Computed values

| crystal | space group | functional | volume [Å^3/atom] |
|---|---|---|---|
| ThTe2 | Immm | r2SCAN+rVV10 | 32.0 |
| ZnHfF6 | P21/c | r²SCAN | 14.9 |
| Cs7Ni2F11 | I4/mmm | GGA-PBEsol | 20.3 |
| HgIF | Cmc21 | r2SCAN+D4 | 27.7 |